Within PBEsol, Mo1 O6 Te1 (space group No. 103) is found to have a volume of the unit cell of 210.4 Å³, a number of formula units Z of 2 and a volume per atom of 13.15 Å³.
Within r2SCAN, Nb1 S6 Ta3 (space group No. 182) is found to have a unit cell volume of 368.0 Å³ and a number of formula units Z of 2.